crystal, symmetry, method, result
MgCu2Al5, Immm, r²SCAN, shortest Cu–Al bond length 2.50 angstrom; shortest Mg–Cu bond length 2.90 angstrom
La2Au2Zn, C2/m, r²SCAN, shortest Au–Zn bond length 2.60 angstrom; shortest La–Au bond length 3.14 angstrom; shortest La–Zn bond length 3.17 angstrom
CoBrF, C2/m, r2SCAN+U+rVV10, shortest Co–F bond length 2.04 angstrom; shortest Co–Br bond length 2.53 angstrom
LiBiCoF6 (lithium bismuth cobalt fluoride), P-31c, r2SCAN+U, shortest Li–F bond length 2.02 angstrom; shortest Co–F bond length 2.03 angstrom; shortest Bi–F bond length 2.28 angstrom
Ta-Nb-Ru compound Ta6NbRu5, Immm, r²SCAN, shortest Ta–Ru bond length 2.69 angstrom; shortest Ta–Nb bond length 2.74 angstrom
K3TlNp2Te6, C2/m, r2SCAN+rVV10, shortest Np–Te bond length 3.09 angstrom; shortest Tl–Te bond length 3.31 angstrom; shortest K–Te bond length 3.39 angstrom
Ti2S3 (titanium sulfide), C2/m, r²SCAN, shortest Ti–S bond length 2.40 angstrom
CsRb3Bi2O5 (cesium rubidium bismuth oxide), Cm, r²SCAN, shortest Bi–O bond length 2.02 angstrom; shortest Rb–O bond length 2.76 angstrom; shortest Cs–O bond length 3.07 angstrom
BaMnS3, C2/c, r²SCAN, shortest Mn–S bond length 2.34 angstrom; shortest Ba–S bond length 3.27 angstrom
Gd6Al2GeS14, P3, r²SCAN, shortest Ge–S bond length 2.19 angstrom; shortest Al–S bond length 2.21 angstrom; shortest Gd–S bond length 2.75 angstrom
Ti2Pd6Au, C2/m, r²SCAN, shortest Ti–Pd bond length 2.68 angstrom; shortest Pd–Au bond length 2.75 angstrom; nearest-neighbour spacing d(Pd–Pd) 2.77 angstrom
Mn-Fe-Pt compound Mn6FePt, P4/mmm, r²SCAN, shortest Mn–Fe bond length 2.65 angstrom; nearest-neighbour spacing d(Mn–Mn) 2.65 angstrom; shortest Mn–Pt bond length 2.65 angstrom